compound	space group	functional	MFP below which phonons contribute 50% of κ_lat at 300 K (HSE06, BTE) [nm]	HSE06-BTE ratio of four-phonon to total scattering for heat-conducting modes at T = 300 K [%]
ilmenite-type MnSnO₃	-	HSE06 hybrid DFT	56.4	7.7
ZnMnO3	R-3	HSE06 hybrid DFT	45.1	13.9
Sc3AgS	Pnma	HSE06 hybrid DFT	29.9	6.2